Calculated properties

| crystal | space group | functional | result |
|---|---|---|---|
| monoclinic In2SnAu | No. 6 | LDA | volume of the unit cell 94.50 Å³; number of atoms in the cell 4 |
| GeV7C7Sn | P3m1 | MACE-MPA-0 (machine-learned potential) | volume of the unit cell 198.8 Å³; number of atoms in the cell 16; volume per atom 12.43 Å³ |